Calculated properties

r2SCAN+U+rVV10 gives orthorhombic thallium silver copper bromide (Tl2AgCuBr5) in Cmc21 a cell volume of 993.2 Å³, a number of formula units Z of 4 and a volume per atom of 27.59 Å³. optB88-vdW predicts that tetragonal rubidium potassium gold carbide (RbKAu2C4) in P-4m2 has a cell volume of 204.5 Å³, a number of formula units Z of 1 and a volume per atom of 25.56 Å³.